First-principles data

With optB88-vdW, we obtain for CaInLiSc (No. 216) a calculated Eg of 0.00 eV.

With PET-OMat-S (machine-learned potential), we obtain for Ca3STe2 (No. 194) an E_f of -1.73 eV atom⁻¹.

Calculations on AlLa2Y (No. 99) with r2SCAN yield a lanthanum 5d density of states at the Fermi energy per eV per lanthanum atom of 0.70, a lanthanum 4f density of states at the Fermi energy per eV per lanthanum atom of 0.092, an yttrium 4d density of states at the Fermi energy per eV per yttrium atom of 0.58 and an aluminum 3p density of states at the Fermi energy per eV per aluminum atom of 0.41.

With SOGGA, we obtain for TaCo2Ni (I-4m2) a net magnetic moment μ of 0.40 μB/atom.

With r2SCAN, we obtain for V2MnRu (Fm-3m) an intensity reflection coefficient at 450 nm of 54 %, an intensity reflection coefficient at 550 nm of 59 %, an intensity reflection coefficient at 633 nm of 59 % and an intensity reflection coefficient at 650 nm of 59 %.

With r2SCAN, we obtain for Ti4Nb2Al3C3 (C2/c) a plasma frequency ωp of 2.90 eV, a Fermi-surface rms average of vF of 3.44 ×10⁵ m/s, an electrical resistivity times electron MFP of 22.0 ×10⁻¹⁶ Ω m², a lowest free-carrier plasma energy of 2.82 eV, a largest principal value of ωp of 2.96 eV and a ρλ along the most favorable axis of 19.6 ×10⁻¹⁶ Ω m².

Calculations on Ag2BaCa2 (No. 139) with r2SCAN yield a Ba 5p orbital occupancy per atom of 6.0, a normalized first moment of the occupied Ba 5p projected density of states about EF of -14.52 eV, an Ag 4d orbital occupancy per atom of 9.9 and a normalized first moment of the occupied Ag 4d projected density of states about EF of -5.00 eV.

Calculations on amorphous Si50Ca27B14Y9 oxynitride with 39% N with r²SCAN with HSE06's shift (remark: a learned potential made the glass) yield a calculated band gap energy by the Tauc method of 4.963 eV and a real part of the refractive index at 633 nm of 1.792.

Calculations on n-type carriers in AlBa3Sb3 (No. 64) with HSE06 + SOC yield a thermopower at 900 K for a doping level of 1e+18 cm⁻³ of -365 μV/K, a thermopower at 900 K for a doping level of 1e+19 cm⁻³ of -387 μV/K and a thermopower at 900 K for a doping level of 1e+20 cm⁻³ of -208 μV/K.

With r2SCAN, we obtain for Ba2LaO6Ta (No. 14) a total (electronic + ionic) dielectric constant of 38.4. Measurements on Ba(La0.5Ta0.5)O3 (alloy) find a static permittivity of 37 (ceramic, microwave).

Calculations on Ga4SSe3 (No. 186) with r²SCAN+rVV10 yield a nearest-neighbour Ga–S distance of 2.37 Å, a smallest gallium–gallium separation d_min of 2.43 Å and a nearest-neighbour Ga–Se distance of 2.44 Å.

Calculations on Co2HfMoSi4 (No. 47) with PBEsol yield a lowest zone-center optical phonon frequency (negative if imaginary) of -96.57 1/cm.